Calculated properties

| Crystal | Space group | Method | Net moment [μB/atom] |
|---|---|---|---|
| Sc₃Zn₂Al₃ | Cmcm, no. 63 | r2SCAN | 0.10 |